Calculated properties

formula; symmetry; functional; formation enthalpy [eV atom⁻¹]
MoK₃O₄F; #160; DFT (r2SCAN); -2.42